Computed values

Crystal & Space group & Functional & Result \\
\hline
HScO2 & No. 205 & PET-OMat-S (machine-learned potential) & cell volume 144.2 Å³; number of formula units Z 4; volume per atom 9.014 Å³ \\
WMoS2Se2 & P3m1 & GFN1-xTB (tight binding) & cell volume 217.7 Å³; number of atoms in the cell 12 \\
chalcopyrite silver gallium selenide & No. 122 & DFT (PBEsol) & cell volume 389.0 Å³; number of atoms in the cell 16 \\
CaSbO2Cl & No. 11 & DFT (PBEsol) & cell volume (Z = 2) 186.6 Å³; volume per atom 18.66 Å³ \\
Al2TeSSe & No. 9 & hybrid DFT (HSE06) & cell volume (20 atoms) 576.4 Å³ \\
Cu5Ni3 intermetallic & No. 65 & DFT (PBEsol) & cell volume (Z = 2) 174.7 Å³ \\
scandium yttrium aluminum nitride (ScYAlN3) & No. 156 & optB88-vdW & cell volume 69.67 Å³; number of formula units Z 1 \\
Ga7P2As2Sb3 & No. 160 & r²SCAN0 & cell volume (hexagonal axes, 42 atoms) 1014 Å³ \\
InAsS & No. 11 & r²SCAN+rVV10 & cell volume 130.3 Å³; number of atoms in the cell 6; volume per atom 21.72 Å³ \\
Hf3TaSe4Te4 & No. 8 & rev-vdW-DF2 & cell volume (Z = 2) 639.8 Å³ \\
yttrium platinum sulfide (Y2Pt2S7) & No. 227 & DFT (r2SCAN) & cell volume 1803 Å³; number of atoms in the cell 88 \\
barium niobium oxide (Ba4Nb2O9) & No. 189 & DFT (PBEsol) & cell volume (45 atoms) 760.1 Å³ \\
lanthanum iron tin oxide (LaFeSnO5) & No. 15 & r²SCAN+U+rVV10 & cell volume 435.2 Å³; number of atoms in the cell 32 \\
Cd3ZnTe3Se & No. 8 & DFT (PBEsol) & cell volume 491.1 Å³; number of formula units Z 2; volume per atom 30.69 Å³ \\
NaAgClI & No. 123 & MACE-MPA-0 (machine-learned potential) & cell volume (4 atoms) 111.1 Å³ \\
rock-salt HfC & Fm-3m & DFT (PBEsol) & cell volume 97.77 Å³; number of formula units Z 4 \\